DFT results

We ran DFT-r2SCAN on a neutral Rb-on-Cs antisite defect in ordered Cs0.5Rb0.5H (P4/mmm) (32-atom cell, chemical potentials of the pure elements) and found that its E_form is 0.06 eV.
We ran mBEEF on a neutral Ti vacancy (next to 1 Pd, 4 Rh and 9 Ti) in Ti4RhPd (P4/mmm) (54-atom cell, from the pure elements) (remark: doubtful: it includes the strain energy of another functional's geometry) and found that its E_form is 3.48 eV.
When a neutral N-site vacancy in Ga7BN8 (Cm) (4b lattice site, (x, y, z) = (0.08, 0.28, 0.53), N-rich chemical potential limit) is calculated with DFT-r2SCAN, the E_form is 3.05 eV.
We ran DFT-r2SCAN on a neutral Sc-site vacancy in Sc3Ni20B6 (Fm-3m) (Wyckoff 4a, (x, y, z) = (0, 0, 0), Sc-rich chemical potentials) and found that its E_form is 2.84 eV.
We ran DFT (LDA) on a neutral O-site vacancy (4-fold site) in LiO2 (P21/c) (24-atom cell, O-rich growth conditions) (remark: doubtful: it includes the strain energy of another functional's geometry) and found that its E_form is 1.77 eV.
We ran DFT-r2SCAN on a neutral Pd-on-Al antisite defect (12-fold site) in YPdAl5 (P4/mmm) (28-atom cell, chemical potentials of the pure elements) and found that its E_form is -1.37 eV.
We ran DFT-r2SCAN on a neutral Ag-site vacancy in Ba2AgGa3Al4 (P-4m2) (silver chemical potential at its upper limit) and found that its E_form is 0.96 eV.
We ran r²SCAN+rVV10+SOC on a neutral Ag-site vacancy (5-fold site) in La2Ag3InAl4 (P-4m2) (30-atom cell, chemical potentials of the pure elements) (remark: doubtful: it includes the strain energy of another functional's geometry) and found that its E_form is 0.91 eV.